First-principles data

We ran DFT (PBEsol) on GeSb2Te4 [I-4m2] and found that its unit cell volume (Z = 2) is 430.0 Å³.

When PbRh5 [P2/m] is calculated with hybrid DFT (HSE06), the volume of the unit cell is 89.14 Å³ and the number of formula units Z is 1.

When Co6MoTi [Fm-3m] is calculated with DFT (r2SCAN), the unit cell volume is 356.5 Å³ and the number of atoms in the cell is 32.

When MoTa2Zr [P4/mmm] is calculated with LAK, the unit cell volume (4 atoms) is 78.39 Å³.

When Zr7Al2MgN11 [Cm] is calculated with DFT (PBEsol), the unit cell volume is 1526 Å³ and the number of atoms in the cell is 126.

We ran LAK on CuLuS2 [P3m1] and found that its unit cell volume is 80.82 Å³ and its number of formula units Z is 1.

We ran hybrid DFT (HSE06) on Pb4SnS3Se2 [I4/mmm] and found that its unit cell volume (20 atoms) is 546.2 Å³.

When CsFeO4 [I41/a] is calculated with r2SCAN+U, the unit cell volume (24 atoms) is 393.6 Å³.

When CrVO3 [R-3] is calculated with MACE-MPA-0 (machine-learned potential), the cell volume (hexagonal axes, Z = 6) is 314.2 Å³.

When ScMgSe2I [I-4m2] is calculated with DFT (PBEsol), the unit cell volume is 289.1 Å³ and the number of formula units Z is 2.

We ran vdW-DF-C09 on LaAu [Pm-3m] and found that its unit cell volume is 49.95 Å³, its number of formula units Z is 1 and its volume per atom is 24.98 Å³.

We ran HISS on Ga2Zn2YSr [P-3m1] and found that its unit cell volume is 135.7 Å³ and its number of atoms in the cell is 6.

We ran r2SCAN+rVV10 on Tm4Li3Te8 [P-3m1] and found that its unit-cell volume is 435.2 Å³ and its number of formula units Z is 1.

We ran DFT (r2SCAN) on bixbyite In2O3 [Ia-3] and found that its cell volume V (Z = 16) is 1048 Å³.

We ran DFT (r2SCAN) on B6Si [R-3m] and found that its conventional cell volume (hexagonal axes) is 392.3 Å³ and its number of formula units Z is 6.

We ran HSE06+D3 on ZrHfS2Se2 [Cm] and found that its unit-cell volume (24 atoms) is 586.8 Å³ and its volume per atom is 24.45 Å³.

We ran DFT (PBEsol) on IrKS2 [P-3m1] and found that its volume of the conventional unit cell (Z = 1) is 79.56 Å³.

We ran DFT (PBEsol) on SnHfSr2O6 [P4/m] and found that its conventional cell volume (Z = 1) is 133.9 Å³.

We ran Stillinger-Weber (force field) on Zn4HgSTe4 [F222] and found that its volume of the conventional unit cell (40 atoms) is 1097 Å³.

We ran hybrid DFT (HSE06) on austenitic GaMnNi2 and found that its volume of the conventional unit cell (Z = 4) is 201.6 Å³ and its volume per atom is 12.60 Å³.

When Sc2LaSi [Cmcm] is calculated with DFT (r2SCAN), the unit cell volume (16 atoms) is 406.2 Å³.

When SnPbO2Te [I4mm] is calculated with DFT (PBEsol), the unit cell volume is 192.5 Å³ and the number of atoms in the cell is 10.

We ran HISS on VNbZrN3 [P6322] and found that its conventional cell volume (Z = 2) is 130.6 Å³ and its volume per atom is 10.88 Å³.

We ran PET-OMat-S (machine-learned potential) on NbMoTiC3 [C2] and found that its unit cell volume (Z = 2) is 127.8 Å³.